Calculated properties

Q: What does r²SCAN give for Zr₂CrCaN₄ (space group Cmcm)?
A: The average volume of calcium atoms by Bader partitioning is 12.3 Å³, the average volume of chromium atoms by Bader partitioning is 8.8 Å³, the average volume of zirconium atoms by Bader partitioning is 11.5 Å³ and the average volume of nitrogen atoms by Bader partitioning is 14.2 Å³.

Task: estimate the PBEsol+DMFT result for WVCN (space group Pm).
Answer: calculated energy gap 0.00 eV

Task: estimate the r²SCAN result for SnLa₂ (space group Pnma).
Answer: average volume of lanthanum atoms by Bader partitioning 28.5 Å³ and average volume of tin atoms by Bader partitioning 40.8 Å³

Q: What does r²SCAN give for AuZrHfN (space group Cmcm)?
A: The absorptive part of the interband relative permittivity at 0.5 eV is 39, the absorptive part of the interband relative permittivity at 0.75 eV is 35, the absorptive part of the interband relative permittivity at 1 eV is 29, the absorptive part of the interband relative permittivity at 1.25 eV is 27, the absorptive part of the interband relative permittivity at 1.5 eV is 28 and the absorptive part of the interband relative permittivity at 2 eV is 22.

Task: estimate the r²SCAN result for In₂AuY (space group I4/mmm).
Answer: Bader partial charge averaged over Y sites 1.63 e, Bader partial charge averaged over Au sites -1.13 e and Bader partial charge averaged over In sites -0.25 e

Task: estimate the r²SCAN result for a dilute Si solute in ZrTi3N4 (space group Pm-3m) (remark: it replaces Zr).
Answer: enthalpy of dissolution per solute atom at saturation 1.47 eV and solute misfit volume -11.2 Å³ per solute atom

Q: What does MACE-MPA-0 (machine-learned potential) give for Mn2Fe3Ni2 (space group I4mm)?
A: The lowest zone-center optical phonon frequency (negative if imaginary) is 90.59 cm⁻¹.

Q: What does r²SCAN give for U₂PaK₃O₉ (space group P3̄m1)?
A: The shortest U–O distance is 2.15 Å, the shortest Pa–O distance is 2.17 Å and the shortest K–O distance is 3.04 Å.